{"formula": "trigonal rubidium strontium thallium chloride (RbSrTlCl6)", "sg": "P312, #149", "xc": "r²SCAN", "lowest optical phonon at the zone centre (negative if imaginary) [cm⁻¹]": 14.01, "mean electronic relative permittivity": 2.600, "long-wavelength refractive index (mean over directions)": 1.613, "birefringence (extraordinary less ordinary index)": -0.075}
{"formula": "monoclinic lanthanum yttrium iron silicide (La2YFe3Si6)", "sg": "C2/m, #12", "case": "+1.12% shear strain between [100] and [010]", "xc": "r²SCAN", "lowest optical phonon at the zone centre (negative if imaginary) [cm⁻¹]": 103.3}
{"formula": "tetragonal ordered Sc0.75In0.25N", "sg": "I4/mmm, #139", "xc": "GGA-PBEsol", "lowest optical phonon at the zone centre (negative if imaginary) [cm⁻¹]": 169.2, "mean lattice thermal conductivity at 300 K [W/(m K)]": 16.37, "lattice thermal conductivity across the c axis at 300 K [W/(m K)]": 17.21, "lattice thermal conductivity along the c axis at 300 K [W/(m K)]": 14.68, "mean lattice thermal conductivity at 300 K with a single isotope of each element [W/(m K)]": 16.38}
{"formula": "trigonal Co2Al3 intermetallic", "sg": "P-3m1, #164", "xc": "SevenNet-0 (machine-learned potential)", "lowest optical phonon at the zone centre (negative if imaginary) [cm⁻¹]": 170.4}
{"formula": "tetragonal ordered Sc0.25In0.25Al0.5N", "sg": "P-4m2, #115", "xc": "GGA-PBEsol", "lowest optical phonon at the zone centre (negative if imaginary) [cm⁻¹]": 118.2, "mean electronic relative permittivity": 5.955, "long-wavelength refractive index (mean over directions)": 2.440}
{"formula": "monoclinic cesium gold gallium hydride (Cs2AuGaH6)", "sg": "Cm, #8", "xc": "r²SCAN", "lowest optical phonon at the zone centre (negative if imaginary) [cm⁻¹]": 34.66}
{"formula": "1T-hafnium(IV) telluride", "sg": "P-3m1, #164", "xc": "HSE06+D3(BJ)", "lowest optical phonon at the zone centre (negative if imaginary) [cm⁻¹]": 102.9}
{"formula": "tetragonal lithium barium phosphide (Li2BaP2)", "sg": "I4/mmm, #139", "xc": "PET-MAD-S 1.6 (machine-learned potential)", "lowest optical phonon at the zone centre (negative if imaginary) [cm⁻¹]": 122.9}
{"formula": "cubic calcium palladium telluride (CaPdTe)", "sg": "F-43m, #216", "xc": "GGA-PBEsol", "lowest optical phonon at the zone centre (negative if imaginary) [cm⁻¹]": 110.6}
{"formula": "tetragonal CuPO4", "sg": "I-4, #82", "xc": "GGA-PBEsol", "lowest optical phonon at the zone centre (negative if imaginary) [cm⁻¹]": 180.8, "mean lattice thermal conductivity at 300 K [W/(m K)]": 10.00, "lattice thermal conductivity across the c axis at 300 K [W/(m K)]": 12.99, "lattice thermal conductivity along the c axis at 300 K [W/(m K)]": 4.030, "mean lattice thermal conductivity at 300 K with a single isotope of each element [W/(m K)]": 10.04}
{"formula": "tetragonal Ca2MgGeN", "sg": "P4/mmm, #123", "xc": "SevenNet-l3i5 (machine-learned potential)", "lowest optical phonon at the zone centre (negative if imaginary) [cm⁻¹]": 43.20}
{"formula": "Y4Cu2ZnGa", "sg": "R-3m", "xc": "GGA-PBEsol", "lowest optical phonon at the zone centre (negative if imaginary) [cm⁻¹]": 68.69}
{"formula": "SrAl2Te4", "sg": "P4/nbm", "case": "-3% biaxial strain in the (110) plane, other dimensions held", "xc": "r²SCAN", "lowest optical phonon at the zone centre (negative if imaginary) [cm⁻¹]": 40.77, "mean electronic relative permittivity": 6.756, "long-wavelength refractive index (mean over directions)": 2.599}
{"formula": "rhombohedral AISe", "sg": "R-3m, #166", "case": "+1.5% biaxial strain in the (11-20) plane, other dimensions held", "xc": "MACE-MPA-0 (machine-learned potential)", "lowest optical phonon at the zone centre (negative if imaginary) [cm⁻¹]": 28.97}
{"formula": "orthorhombic NbMo5 intermetallic", "sg": "Cmmm, #65", "xc": "HSE03", "lowest optical phonon at the zone centre (negative if imaginary) [cm⁻¹]": 169.8}
{"formula": "tetragonal LaMo2Si2C", "sg": "P4/mmm, #123", "case": "+2.4% uniaxial strain along [110], other dimensions held", "xc": "r²SCAN", "lowest optical phonon at the zone centre (negative if imaginary) [cm⁻¹]": 112.9}